Simulation summary

According to DFT (r2SCAN), BaRh$_2$Si$_2$ in P2$_1$/c, no. 14 has a unit cell volume of 408.8 Å³, a number of atoms in the cell of 20 and a volume per atom of 20.44 Å³.
According to DFT (r2SCAN), Ti3AuN2 in P63/mmc has a cell volume of 145.1 Å³ and a number of atoms in the cell of 12.